According to r2SCAN+rVV10, C16H14O6Zn [P2_1] has a main component Vzz of the EFG tensor at Zn of -4.18 ×10²¹ V/m², a ηQ(Zn) of 0.73, a size of the Zn NMR quadrupolar coupling CQ of 12.3 MHz and a highest pure quadrupole resonance frequency of zinc of 3.42 MHz. According to r2SCAN+rVV10, P3221 SiO2(10-10) on F-43m AlP(110) has a shortest nearest-neighbour distance across the interface of 1.69 Å. At the r2SCAN meta-GGA level, the (100) surface plane of B1 YS (YS termination above YS) shows a workfunction of 2.2 eV. According to r2SCAN meta-GGA, a neutral N vacancy in KNO2 [Cm] (N-rich) has a defect formation enthalpy ΔHf of 1.3 eV. At the r2SCAN+rVV10 level, C6H6KNaO7 [P-1] shows a ΔE_hull of 121 meV/atom, a cohesive energy of 4.93 eV/atom and a crystal density of 1.96 g cm⁻³. At the r2SCAN meta-GGA level, Sc5Ru4In [P4/mmm] shows an ε′(633 nm) of 5.3 and an imaginary part of the relative permittivity at 633 nm of 13. According to r2SCAN+rVV10, LaScC2 [P21/c] has a net spin moment of 0.0 μB/atom. At the r2SCAN meta-GGA level, Mg4PdAl [I422] shows a plasma energy of 5.74 eV, a square root of the mean-square Fermi velocity of 9.23 ×10⁵ m/s, a ρ·λ of 14.4 ×10⁻¹⁶ Ω m², a ħω_p,min of 5.45 eV, an ωp,max of 5.89 eV and a ρ × λ (best axis) of 13.7 ×10⁻¹⁶ Ω m².